First-principles data

crystal & symmetry & system & functional & remark & result \\
\hline
CdCl2-type NiI2 & R-3m & - & r2SCAN+U+rVV10 & - & specific heat c_v at 298 K 0.233 kJ/(kg K) \\
In3AlSb4 & P-43m & - & r2SCAN+rVV10 & - & In-projected ⟨ω_ph⟩ 116 cm^-1; Al-projected ⟨ω_ph⟩ 264 cm^-1; Sb-projected ⟨ω_ph⟩ 122 cm^-1 \\
BaMgAs₂ & #139 & - & r2SCAN+rVV10 & - & Fermi-level DOS projected onto Ba 5d orbitals (per eV per Ba atom) 0.29; Fermi-level DOS projected onto As 4s orbitals (per eV per As atom) 0.003; Fermi-level DOS projected onto As 4p orbitals (per eV per As atom) 0.26 \\
Rb₂ZnH₄ & #62 & holes & r2SCAN+SOC & - & thermopower at 600 K for a doping level of 1e+18 cm⁻³ 745 μV/K; thermopower at 600 K for a doping level of 1e+19 cm⁻³ 546 μV/K; thermopower at 600 K for a doping level of 1e+20 cm⁻³ 348 μV/K; thermopower at 600 K for a doping level of 1e+21 cm⁻³ 154 μV/K \\
Ca₂LaInSi & #107 & - & r2SCAN meta-GGA & - & calculated density 4.048 g cm⁻³; average nearest-neighbor distance ⟨d_NN⟩ 2.959 angstrom; a 4.671 angstrom; c 13.61 angstrom; average distance from the Ca site to its 8 nearest neighbors 3.222 angstrom \\
MnCo3Ga4 & I4/mmm & double counting: fixed, bands: pbesol, kelvin: 600 & PBEsol+DMFT at 600 K with a fixed double counting & - & magnetic-ion character at the poorer band edge in DMFT, set to 0 if gapless or if a wide band determines the gap 0.00 %; DMFT lasting moment m averaged over the Mn sites 1.49 μB \\
ordered In₀.₁Ga₀.₁Al₀.₈As₀.₄P₀.₆ & #6 & under biaxial strain of +1.5% in the (001) plane, other dimensions fixed & WC & doubtful & effective mass of electrons 0.33 m0 \\
ScAlCr₂O₆ & #146 & - & r2SCAN+U & - & elastic stiffness C11 386 GPa; elastic stiffness C12 168 GPa; elastic stiffness C13 148 GPa; elastic stiffness C33 345 GPa; elastic stiffness C44 131 GPa; elastic stiffness C14 -3.6 GPa \\
nickel monoaluminide (110)–calcium oxide (001) interface & - & - & r2SCAN+rVV10 & this method failed a lab check: a work of adhesion's change between two substrates & W_sep 1.00 J m⁻²; metal–substrate work of adhesion W_a (not exceeding 2σ_metal) 1.00 J m⁻²; wetting angle θ 120 deg \\
tetragonal PdS & - & - & r2SCAN with HSE06 band edges & only lower bounds & p-type pinning energy E_pin(p) − E_VBM -0.63 eV; n-type doping limit (E_CBM − E_F) -1.16 eV \\
CuP4Se3I & Cmce & - & r2SCAN+rVV10 & - & energy above hull (E_hull) 29 meV atom⁻¹; cohesive energy (E_coh) 3.22 eV atom⁻¹; calculated density 3.95 g cm⁻³; formation energy with SOC -0.124 eV atom⁻¹ \\
MnFeGa2Rh4O12 & P1 & - & r2SCAN+U & - & volume 10.3 A^3/atom \\